Calculated properties

Task: estimate the r2SCAN with HSE06 band edges result for nitrogen at the oxygen position (N_O) in Sr3Al3Ge2SbO14 in P321, trigonal (6g site at (0.16, 0.7, 0.33)).
Answer: (2+/3+) thermodynamic transition level below the conduction band edge 5.29 eV, (1+/2+) thermodynamic transition level above the valence band edge 1.23 eV, (1+/2+) thermodynamic transition level below the conduction band edge 4.24 eV, (0/1+) thermodynamic transition level above the valence band edge 1.32 eV and (0/1+) thermodynamic transition level below the conduction band edge 4.15 eV

Task: estimate the DD-RSH-CAM result for an oxygen-site vacancy (v_O) in Na3VO4·3H2O in R3, rhombohedral (Wyckoff position 3a (0, 0, 0.81)) (remark: further charges may be stable).
Answer: (0/1+) thermodynamic transition level below the conduction band edge 3.25 eV

Task: estimate the HSE06 result for strontium at the rubidium position (Sr_Rb) in RbOH·H2O in Cmc2_1, orthorhombic.
Answer: (0/1+) thermodynamic transition level below the conduction band edge 0.15 eV

Q: What does r2SCAN with HSE06 band edges give for interstitial Fe in HfO2 in Pca21 (remark: further charges may be stable)?
A: The (3+/4+) thermodynamic transition level below the conduction band edge is 5.14 eV, the (2+/3+) thermodynamic transition level above the valence band edge is 2.04 eV, the (2+/3+) thermodynamic transition level below the conduction band edge is 4.04 eV, the (1+/2+) thermodynamic transition level above the valence band edge is 3.01 eV and the (1+/2+) thermodynamic transition level below the conduction band edge is 3.08 eV.

Task: estimate the r2SCAN+rVV10 with HSE06 band edges result for chromium at the arsenic position (Cr_As) in As2SO6 in P2_12_12, orthorhombic.
Answer: (1+/2+) thermodynamic transition level below the conduction band edge 5.48 eV, (0/1+) thermodynamic transition level above the valence band edge 0.97 eV, (0/1+) thermodynamic transition level below the conduction band edge 4.82 eV, (1−/0) thermodynamic transition level above the valence band edge 3.50 eV and (1−/0) thermodynamic transition level below the conduction band edge 2.29 eV

When SiC (6H, P63mc) is measured, the defect level below the conduction band is 0.085 eV (for P, donor).
Q: What does r2SCAN with HSE06 band edges give for phosphorus at the carbon position (P_C) in SiC (silicon carbide) in P3m1, trigonal (Wyckoff position 1a (0, 0, 0.55))?
A: The (0/1+) thermodynamic transition level below the conduction band edge is 0.05 eV.

Q: What does r2SCAN with HSE06 band edges give for nitrogen at the oxygen position (N_O) in Ca3(BO3)2 (calcium orthoborate) in R-3c, rhombohedral?
A: The (1+/2+) thermodynamic transition level below the conduction band edge is 6.33 eV, the (0/1+) thermodynamic transition level above the valence band edge is 0.76 eV, the (0/1+) thermodynamic transition level below the conduction band edge is 6.00 eV, the (1−/0) thermodynamic transition level above the valence band edge is 2.80 eV and the (1−/0) thermodynamic transition level below the conduction band edge is 3.95 eV.

Q: What does r2SCAN with HSE06 band edges give for the bismuth self-interstitial (Bi_i) in BiScO4 in Cmmm, orthorhombic?
A: The (4+/5+) thermodynamic transition level below the conduction band edge is 0.88 eV, the (3+/4+) thermodynamic transition level above the valence band edge is 0.87 eV, the (3+/4+) thermodynamic transition level below the conduction band edge is 0.88 eV, the (2+/3+) thermodynamic transition level above the valence band edge is 1.64 eV, the (2+/3+) thermodynamic transition level below the conduction band edge is 0.11 eV and the (1+/2+) thermodynamic transition level above the valence band edge is 1.70 eV.

Task: estimate the HSE06 result for a zinc-site vacancy (V_Zn) in LiNbO3-type zinc metastannate in R3c, rhombohedral (remark: further charges may be stable).
Answer: (2+/3+) thermodynamic transition level below the conduction band edge 2.45 eV, (0/1+) thermodynamic transition level above the valence band edge 1.11 eV and (0/1+) thermodynamic transition level below the conduction band edge 2.03 eV

Q: What does HSE06 give for a zinc-site vacancy (V_Zn) in ZnGaAlO4 in Imma, orthorhombic (remark: further charges may be stable)?
A: The (2+/4+) thermodynamic transition level below the conduction band edge is 4.49 eV.

Q: What does HSE06 give for antimony at the selenium position (Sb_Se) in Mg2P2Se6 in R-3, rhombohedral?
A: The (1−/0) thermodynamic transition level below the conduction band edge is 1.52 eV.

Q: What does r2SCAN with HSE06 band edges give for interstitial Si in α-Si3N4 in P31c?
A: The (1−/0) thermodynamic transition level below the conduction band edge is 1.97 eV, the (2−/1−) thermodynamic transition level above the valence band edge is 4.41 eV, the (2−/1−) thermodynamic transition level below the conduction band edge is 1.72 eV and the (4−/2−) thermodynamic transition level above the valence band edge is 6.11 eV.